First-principles data

| Compound | Space group | Functional | Result |
|---|---|---|---|
| Al4Cu2NiPt | P4/mmm, no. 123 | DFT-r2SCAN | unit cell volume 103.7 Å³; number of formula units Z 1 |
| PtAu2ZrO5 | Pm | DFT-r2SCAN | volume of the conventional unit cell 953.3 Å³; number of atoms in the cell 72 |